DFT results

When MnVO3 in Cmcm is calculated with r2SCAN+SOC, the spin-only magnetisation is 0.94 T.
When Na2CdIrCl8 in No. 10 is calculated with r2SCAN+rVV10, the hole mass 11° off [101] is 3.3 m0, the hole mass 8° off [10−1] is 4.4 m0 and the hole eff. mass (b direction) is 5.6 m0.
We ran r2SCAN+rVV10 on the HfGeO4(112)–Pb(111) interface and found that its interfacial separation is 2.17 Å.
We ran DFT-LDA on ScNiAs in No. 216 (remark: without LO-TO splitting) and found that its highest Γ-point phonon frequency is 280 cm⁻¹.
When MnPbO3 in R-3 is calculated with PET-OMat-S (machine-learned potential), the average volume per atom is 18.0 Å3/atom.
We ran r2SCAN meta-GGA on BaSrSi in Pnma (at 600 K) and found that its phonon thermal conductivity along the a axis is 0.58 W/m-K, its κL along b is 0.67 W/m-K and its lattice thermal conductivity along the c axis is 0.64 W/m-K.
When AcCoTcO6 in No. 149 is calculated with r2SCAN+U, the EFG Vzz (Tc) is -13.6 ×10²¹ V/m², the (Vxx − Vyy)/Vzz at the Tc site is 0.04, the magnitude of CQ(Tc) is 42.3 MHz, the highest pure quadrupole resonance frequency of technetium is 7.06 MHz, the EFG Vzz (O) is -3.54 ×10²¹ V/m² and the (Vxx − Vyy)/Vzz at the O site is 0.39.
We ran r2SCAN+U on Ruddlesden-Popper Sr3Co2O7 and found that its per-atom electron population of the occupied Co(3d) states is 6.7, its DOS-weighted average of E − EF over occupied Co 3d states is -5.18 eV, its per-atom electron population of the occupied O(2p) states is 5.1 and its DOS-weighted average of E − EF over occupied O 2p states is -2.40 eV.
When MgCoCl4 in P2/m is calculated with r2SCAN+U+rVV10, the calculated minimum direct energy gap is 3.31 eV.
When Mg4GaSn5 in No. 123 (uniaxially strained by +2% along [110]) is calculated with GGA-PBEsol, the R(589 nm) is 75.94 %, the refractive index at 589 nm is 2.513, the extinction coefficient at 589 nm is 5.425, the refractive index at 193 nm is 0.211 and the extinction coefficient at 193 nm is 1.960.
When Pd14ZnAl in No. 123 is calculated with r2SCAN meta-GGA, the EFG Vzz (Zn) is -0.38 ×10²¹ V/m², the (Vxx − Vyy)/Vzz at the Zn site is 0.00, the magnitude of CQ(Zn) is 1.13 MHz, the highest pure quadrupole resonance frequency of zinc is 0.340 MHz, the EFG Vzz (Al) is -0.41 ×10²¹ V/m² and the (Vxx − Vyy)/Vzz at the Al site is 0.00.
When HfTiSe3 in No. 163 is calculated with r2SCAN+rVV10, the ρ is 7.15 g/cm³, the cohesive energy is 5.38 eV atom⁻¹ and the electronic DOS g(EF) is 0.285 per eV per atom.
We ran r2SCAN+rVV10 on the Td-WTe2(001)/cubic AlP(110) interface and found that its d_min (film–substrate) is 3.57 Å and its interface dipole is -0.19 eV.
We ran r2SCAN meta-GGA on Rb3Ta3O6(BO3)2 in No. 189 and found that its conduction-band effective mass is 0.61 m0.
We ran r2SCAN+SOC on conduction-band electrons in rhombohedral LiNbO3 in No. 161 and found that its absolute Seebeck coefficient S(T = 300 K) at doping level N = 1e+18 cm⁻³ is -733 μV K⁻¹, its absolute Seebeck coefficient S(T = 300 K) at doping level N = 1e+19 cm⁻³ is -535 μV K⁻¹, its absolute Seebeck coefficient S(T = 300 K) at doping level N = 1e+20 cm⁻³ is -340 μV K⁻¹ and its absolute Seebeck coefficient S(T = 300 K) at doping level N = 1e+21 cm⁻³ is -167 μV K⁻¹.
When In3(PO4)2 in I-43d is calculated with r2SCAN meta-GGA, the E_above_hull is 0.0 meV atom⁻¹, the cohesive energy is 4.91 eV atom⁻¹ and the ρ is 5.10 g/cm³. In the lab, In3(PO4)2 (cubic) shows a density of 5.12 g/cm³ (calculated from X-ray cell).
We ran r2SCAN meta-GGA on NaEuNb2O6 in No. 225 (remark: the magnetic order is undecided) and found that its magnetization M is 0.69 μ_B/atom.
When Ti5WFe4 in No. 123 is calculated with r2SCAN meta-GGA (remark: metallic, and in good metals electrons carry most of the heat), the ratio of bulk to shear moduli (K/G) is 2.16, the longitudinal acoustic velocity is 6.41 km s⁻¹, the speed of sound (transverse waves) is 3.43 km s⁻¹, the Debye sound velocity vD is 3.83 km s⁻¹, the Debye temperature is 481 K and the κph,min is 1.3 W/m-K.
We ran r2SCAN meta-GGA on RhAu2Ga8 in No. 12 and found that its Rh-4d N(EF) per eV per Rh atom is 0.34, its Au-5d N(EF) per eV per Au atom is 0.086, its Ga-4s N(EF) per eV per Ga atom is 0.079 and its Ga-4p N(EF) per eV per Ga atom is 0.26.
When the tetragonal Fe2B(101)/cubic NaBr(100) interface is calculated with r2SCAN+rVV10 (remark: this method failed a lab check: work of separation), the work of separation is 0.57 J m⁻².
When RbTbSe4 in No. 125 is calculated with HSE06 hybrid DFT (remark: 4f levels left out), the calculated band gap is 1.26 eV.
When Tl2AgCaCl5 in No. 36 is calculated with r2SCAN+rVV10 shifted to the HSE06 gap, the direct absorption onset at α = 1 μm⁻¹ is 4.32 eV, the calculated blueshift of the absorption onset from the bandgap is 0.34 eV, the direct absorption onset at α = 10 μm⁻¹ is 4.80 eV, the direct contribution to the absorption coefficient at 589 nm is 0.00 per μm and the ideal PCE at 0.5 μm absorber thickness (direct transitions only) is 0.0 %.
We ran r2SCAN+SOC on FePt2Cu in No. 139 and found that its spin-only magnetisation is 0.86 T.
We ran r2SCAN meta-GGA on the (110) surface of ScTaOs2 in Fm-3m and found that its work function is 4.48 eV.